Simulation summary

[DFT (PBEsol)] ZrNb4CrC6 [P2/m], neutral C vacancy (site 1 of 4), 24-atom cell, from the pure elements (remark: not the ground state): formation energy = 0.22 eV
[r2SCAN meta-GGA] Sc3In2GaN6 [P-3m1, #164], neutral missing nitrogen atom (next to 6 Sc), 36-atom cell, from the pure elements: formation energy = 4.25 eV
[DFT (PBEsol)] SrIn6Ga2 [P4/mmm, #123], neutral interstitial carbon atom, 36-atom cell, from the pure elements (remark: doubtful): formation energy = 2.82 eV
[r2SCAN meta-GGA] SnGe2Si5 [Pmm2], neutral Ge vacancy (site 1 of 2), 32-atom cell, from the pure elements: formation energy = 2.13 eV
[HSE06 hybrid DFT] FeMn2S4 [Cm, #8], neutral missing sulfur atom (site 2 of 3), 28-atom cell, from the pure elements (remark: doubtful: it includes the strain energy of another functional's geometry): formation energy = 2.56 eV
[PET-OMat-S (machine-learned potential)] TaSi2C3 [Cm, #8], neutral missing tantalum atom (site 1 of 2), 36-atom cell, from the pure elements: formation energy = 1.93 eV
[r2SCAN meta-GGA] Mg3HfCo8 [P3m1, #156], neutral missing cobalt atom (site 1 of 4), 36-atom cell, from the pure elements (remark: doubtful: it includes the strain energy of another functional's geometry): formation energy = 1.42 eV
[PET-OMat-S (machine-learned potential)] Ba2S [P4/nmm, #129], neutral native barium interstitial, 24-atom cell, S-rich: formation energy = 4.15 eV
[rVV10] ordered PbS0.75Se0.25 [R-3m, #166], neutral selenium antisite on the sulfur site (site 2 of 2), 32-atom cell, from the pure elements (remark: doubtful: it includes the strain energy of another functional's geometry): formation energy = 0.34 eV
[r2SCAN meta-GGA] ScAuIn [P-62m], neutral Au vacancy (next to 6 In and 3 Sc), 27-atom cell, from the pure elements: formation energy = 1.03 eV
[DFT-LDA] CaSnO3 [P2_1/c, #14], neutral missing oxygen atom (next to 2 Ca and 2 Sn), 40-atom cell, from the pure elements (remark: doubtful: it includes the strain energy of another functional's geometry): formation energy = 4.75 eV
[MACE-MPA-0 (machine-learned potential)] Mg3IrCu2 [P-3m1, #164], neutral missing iridium atom, 48-atom cell, from the pure elements: formation energy = 0.82 eV
[DFT (PBEsol)] Hf3S5Te [P31m, #157], neutral missing tellurium atom, 54-atom cell, from the pure elements (remark: doubtful: it includes the strain energy of another functional's geometry): formation energy = 2.70 eV
[r2SCAN meta-GGA] YFe2Si2 [I4/mmm, #139], neutral missing silicon atom, Si-rich: formation energy = 3.07 eV
[r2SCAN meta-GGA] Ba3Ge2B6O16 [P-1, #2], neutral missing boron atom, site 2i at 0.46 0.3 0.97, B-rich: formation energy = 8.83 eV
[SevenNet-l3i5 (machine-learned potential)] CsMgBr3 [P6_3/mmc, #194], neutral native bromine interstitial, 30-atom cell, from the pure elements: formation energy = 0.88 eV
[r2SCAN meta-GGA] BaPd2S4 [P2_1/m, #11], neutral missing barium atom, Ba-rich: formation energy = 6.89 eV
[r²SCAN+rVV10] Sn3WO6 [C2/c, #15], neutral missing oxygen atom, site 8f at 0.21 0.14 0.06, O-rich: formation energy = 4.42 eV
[HSE06 hybrid DFT] Zr5C4N [Immm, #71], neutral missing zirconium atom (site 3 of 3), 30-atom cell, from the pure elements (remark: doubtful: it includes the strain energy of another functional's geometry): formation energy = 8.57 eV
[SG4] CdZn5S3Se3 [R3, #146], neutral missing sulfur atom (site 2 of 3), 24-atom cell, from the pure elements: formation energy = 3.55 eV
[r2SCAN meta-GGA] Mg3Ag4 [I4/mmm, #139], neutral missing magnesium atom, Mg-rich: formation energy = 1.55 eV
[r2SCAN meta-GGA] chalcopyrite CdGeP2 [I-42d], neutral Ge vacancy, Ge-rich (remark: ends as P on Ge's site beside a vacancy of P): formation energy = 1.83 eV
[r²SCAN+SOC] La2Ir2Ni [C2/m, #12], neutral interstitial hydrogen atom, 30-atom cell, from the pure elements (remark: doubtful: it includes the strain energy of another functional's geometry): formation energy = -0.24 eV
[r2SCAN meta-GGA] wurtsalt ZnZrN2 [P3m1], neutral Zn vacancy, Zn-rich: formation energy = 3.73 eV
[r2SCAN meta-GGA] La2Zn6Ge3 [P-62m, #189], neutral missing zinc atom, site 3g at 0.71 0 0.5, Zn-rich: formation energy = 0.60 eV
[SevenNet-l3i5 (machine-learned potential)] Ag3AsO4 [P-1, #2], neutral missing oxygen atom (site 2 of 4), 32-atom cell, from the pure elements: formation energy = 1.55 eV
[r2SCAN meta-GGA] Mg5Y3 [Cmmm], neutral Mg interstitial, 32-atom cell, Y-rich: formation energy = 1.62 eV
[WC] Sr2Ag4SbAs3 [P-4m2, #115], neutral native antimony interstitial, 30-atom cell, from the pure elements (remark: doubtful: it includes the strain energy of another functional's geometry): formation energy = 1.73 eV
[r²SCAN+U] BaV4O9 [P2/c, #13], neutral missing barium atom, Ba-rich: formation energy = 7.86 eV
[r²SCAN+rVV10] CoPt2Ni2 [R3m], neutral Pt vacancy (next to 3 Ni and 9 Pt), 35-atom cell, from the pure elements (remark: doubtful: it includes the strain energy of another functional's geometry): formation energy = 1.36 eV
[r2SCAN meta-GGA] Mg3BN3 [P6_3/mmc, #194], neutral missing magnesium atom, Mg-rich: formation energy = 5.12 eV
[r²SCAN+rVV10] C9H17NO6 [P2_1, #4], neutral missing hydrogen atom, site 2a at 0.38 0.03 0.48, H-rich: formation energy = 1.63 eV